Calculated properties

r2SCAN's bands fitted to HSE06's (with spin-orbit coupling) run on kesterite Cu₂ZnSiTe₄, temperature: 600, bands: hse06, carriers: holes, doping: 19 finished: HSE06+SOC band gap of the bands used = 1.23 eV
r2SCAN's bands fitted to HSE06's (with spin-orbit coupling) run on CdZnSb2 (Pca21), temperature: 600, bands: hse06, carriers: electrons, doping: 19 finished: HSE06+SOC band gap of the bands used = 0.38 eV
r2SCAN's bands fitted to HSE06's (with spin-orbit coupling) run on Ag₂MgGeS₄ (I-4, #82) finished: HSE06+SOC band gap of the bands used = 2.42 eV
r2SCAN's bands fitted to HSE06's (with spin-orbit coupling) run on AuAlSnTe4 (I-4), temperature: 600, bands: hse06, carriers: holes, doping: 19 finished: HSE06+SOC band gap of the bands used = 0.57 eV
r2SCAN's bands fitted to HSE06's (with spin-orbit coupling) run on ZnIn₂GeN₄ (Pmn2₁, #31), temperature: 900, bands: hse06, carriers: electrons, doping: 19 finished: HSE06+SOC band gap of the bands used = 1.71 eV